* HfTa2Te6 (space group C2/m, No. 12), start: r²SCAN: G0W0@r2SCAN G_0W_0(r²SCAN) QP spectral weight Z at the Fermi energy 0.694, G0W0/r2SCAN relative band narrowing at E_F 0.00 %, r2SCAN+G0W0 occupied QP bandwidth 6.19 eV